Simulation summary

| compound | space group | functional | remark | result |
|---|---|---|---|---|
| TiNbC2 | P4/mmm, #123 | MACE-MPA-0 (machine-learned potential) | - | volume of the conventional unit cell (Z = 1) 43.20 Å³ |
| BaFCl | P4/nmm | mBEEF | - | volume of the conventional unit cell 145.1 Å³; number of atoms in the cell 6 |
| Sc5Ge3 | P63/mcm, #193 | PBEsol | - | volume of the conventional unit cell (16 atoms) 313.1 Å³ |
| Sr3Sb5 | P-1, #2 | r2SCAN+rVV10 | - | volume of the conventional unit cell 529.3 Å³; number of formula units Z 2; volume per atom 33.08 Å³ |
| SrCaCd2O4 | I4/mmm | r2SCAN | - | volume of the conventional unit cell 243.2 Å³; number of atoms in the cell 16 |
| WSi2C3 | P3m1, #156 | PBE | - | volume of the conventional unit cell 135.7 Å³; number of formula units Z 2 |
| NiAgSn | I4/mmm | r2SCAN+rVV10 | - | volume of the conventional unit cell 206.2 Å³; number of atoms in the cell 12 |
| BaMgY2O5 | Immm, #71 | HSE06 | - | volume of the conventional unit cell (Z = 2) 245.8 Å³; volume per atom 13.65 Å³ |
| KInI2 | P4/mmm | r2SCAN+rVV10 | - | volume of the conventional unit cell 167.2 Å³; number of atoms in the cell 4; volume per atom 41.79 Å³ |
| Ba5Zn4Ga | P4/mmm, #123 | PBEsol | - | volume of the conventional unit cell (10 atoms) 317.7 Å³ |
| GeSi7 | Cm, #8 | GFN1-xTB (tight binding) | - | volume of the conventional unit cell 356.3 Å³; number of formula units Z 2 |
| YZrNi4Ga2 | P-6m2 | r2SCAN | - | volume of the conventional unit cell (8 atoms) 122.0 Å³ |
| Ta2WN3 | R32, #155 | SevenNet-l3i5 (machine-learned potential) | - | volume of the conventional unit cell (hexagonal axes) 188.9 Å³; number of atoms in the cell 18 |
| Cd2SbBr2 | P21 | r2SCAN | - | volume of the conventional unit cell 643.8 Å³; number of atoms in the cell 20 |
| MnCu4Sn | F-43m | r2SCAN | - | volume of the conventional unit cell 332.2 Å³; number of formula units Z 4; volume per atom 13.84 Å³ |
| HfSSe | P3m1, #156 | optB88-vdW | - | volume of the conventional unit cell 70.73 Å³; number of atoms in the cell 3; volume per atom 23.58 Å³ |
| CdMg2ZnS4 | C2, #5 | PBEsol | - | volume of the conventional unit cell 354.9 Å³; number of formula units Z 2 |
| PtMn | Pm-3m, #221 | r2SCAN-L | not the ground state | volume of the conventional unit cell 30.58 Å³; number of atoms in the cell 2 |
| Hg2Mo2O7 | P2/c | r2SCAN+U | - | volume of the conventional unit cell (Z = 2) 335.3 Å³ |
| Si2N2O | Cmc21 | SevenNet-l3i5+D3(BJ) (machine-learned potential) | - | volume of the conventional unit cell (20 atoms) 238.1 Å³ |
| AlB3N4 | P-43m | PET-OMAD-S (machine-learned potential) | - | volume of the conventional unit cell 55.74 Å³; number of formula units Z 1 |
| SrRuRhSi2 | I-4m2 | MS-PBEl | - | volume of the conventional unit cell 181.2 Å³; number of formula units Z 2 |
| tin disulfide | Pa-3, #205 | LDA | - | volume of the conventional unit cell (12 atoms) 250.6 Å³ |
| In7P6Sb | R3m, #160 | GFN1-xTB (tight binding) | - | volume of the conventional unit cell (hexagonal axes, Z = 3) 1155 Å³ |